perovskite Sc3AlN, spin-orbit: if heavy / r2SCAN / r2SCAN resistivity of a square wire of width 8 nm at 300 K, including any spin-orbit correction: 55.0 μΩ·cm
LiSrAl2 [Cmcm], spin-orbit: if heavy / r2SCAN / r2SCAN resistivity of a square wire of width 8 nm at 300 K, including any spin-orbit correction: 52.4 μΩ·cm